Computed values

[r2SCAN] BiRuO4 [Cmcm] (remark: has imaginary modes): most negative phonon frequency = -80 cm⁻¹, highest phonon frequency ω_max = 827 cm⁻¹, maximum longitudinal phonon frequency at the Gamma point = 823 cm⁻¹
[r2SCAN] KBePO4 [Pna2_1], temp. 300 K: κL along a in a single 100 nm grain = 0.88 W m⁻¹ K⁻¹
[r²SCAN+rVV10] Te4O9 [R-3]: % change in a per 1% change in cell volume = 0.14, percent c-axis strain at 1% volumetric strain = 0.72
[r²SCAN+U] FeSnF4 [P-1], (101) facet, terminated by SnF over F, from the bulk band edges: surface ionization potential (IP) = 4.86 eV
[r2SCAN] Pt3In5Sn [C2/c], 119Sn Mössbauer parameters: isomer shift at Sn nuclei (CaSnO3 or SnO2 standard) = 1.76 mm/s, QS(Sn) = 0.08 mm/s, Vzz(Sn) = -0.92 ×10²¹ V/m², asymmetry parameter η of the Sn EFG tensor = 0.26
[r2SCAN] Zn4Se3S [R3m]: electron–LO-phonon coupling constant αe = 0.423, polaron binding energy for electrons = 14 meV, polaronic electron mass = 0.16 m₀, hole Fröhlich parameter αh = 0.890, binding energy of the hole polaron = 30 meV, hole polaron effective mass = 0.74 m₀
[r2SCAN] Y4Ga5Si2 [P2/m]: elastic constant C46 = 0.8 GPa
[PBE0] Cs2KRbSe6 [Cm], with the lattice vectors of Cs2KRbTe6: theoretical minimum direct band gap = 2.605 eV
[HSE06+D3(BJ)] C34H20F4O2 [P-1], under 3 GPa: theoretical electronic band gap = 1.56 eV
[r²SCAN+D3(BJ)] Cs2CaH2F2 [I4/mmm], under 4 GPa: lowest zone-centre optic mode frequency (negative when imaginary) = 58.52 cm⁻¹, mean electronic dielectric constant ε∞ = 2.836, zero-frequency electronic refractive index (directional average) = 1.684, birefringence (ne − no) = -0.011
[MACE-MPA-0 (machine-learned potential)] cubic antiperovskite Sr3SnO, (001) in-plane biaxial strain of -2.4%: lowest zone-centre optic mode frequency (negative when imaginary) = 73.98 cm⁻¹
[HSE06] TaRhSn [F-43m]: lowest zone-centre optic mode frequency (negative when imaginary) = 165.8 cm⁻¹
[r2SCAN] Mg2Ti2Ir3 [R-3m]: CIELAB lightness L* = 74, a* value = 1, CIE b* = 1, C*ab = 2
[r2SCAN] YScNiRu [F-43m]: ε′(633 nm) = -2.9, imaginary permittivity ε″ at 633 nm = 12
[PBEsol] In4Al3As2Sb5 [R3m], ε_[0001] = +2%, uniaxial: cell volume per atom = 30.7 Å3/atom
[HSE06] Mn6(P3O10)(P2O7)2 [P2_1/m]: size of the largest magnetic moment inside any manganese atomic sphere = 4.20 μ_B
[PBEsol+D3] RbKGaF5 [Pmmm]: cell volume per atom = 17.8 Å3/atom
[r²SCAN+rVV10 with HSE06 band edges] LiAlTe2 [I-42d], Te on Al's site, in the growth that favours it most: formation energy at the VBM for charge state -3 = 8.23 eV
[r2SCAN] filled Re3B-type V3PN, (100) facet, terminated by V3PN over V3PN: Δz of surface V (positive away from the slab center) = -0.21 Å, Δz of surface P (positive away from the slab center) = 0.22 Å, Δz of surface N (positive away from the slab center) = -0.09 Å
[r2SCAN] Cu2As [Fm-3m]: lowest zone-centre optic mode frequency (negative when imaginary) = 128.6 cm⁻¹, dimensionless electron–phonon coupling λel-ph = 0.446, 300 K electron mean free path = 8.341 nm
[r²SCAN+U] Co2V2O7 [P21/c]: effective mass of electrons at an angle of 3° to the crystallographic c axis = 10 m₀, effective mass of electrons along the crystallographic b axis = 22 m₀
[r2SCAN] Ta5RhIr4 [P4/mmm]: N(EF) with SOC = 0.71 per eV per atom, spin-orbit-corrected cohesive energy E_coh = 7.46 eV atom⁻¹
[r2SCAN] FePt12Al3 [P4/mmm]: rigidity modulus = 95.4 GPa, Young's modulus = 254 GPa, Poisson's ratio = 0.33, ρ = 17.5 g/cm3, bulk modulus of elasticity = 249 GPa, universal anisotropy index A^U = 0.36
[r²SCAN with spin–orbit coupling] ZnBeS2 [Pmn2_1], n-type carriers: thermoelectric power (TEP) at 600 K with doping of 1e+18 per cubic centimetre = -511 uV/K, thermoelectric power (TEP) at 600 K with doping of 1e+19 per cubic centimetre = -318 uV/K, thermoelectric power (TEP) at 600 K with doping of 1e+20 per cubic centimetre = -160 uV/K, thermoelectric power (TEP) at 600 K with doping of 1e+21 per cubic centimetre = -58 uV/K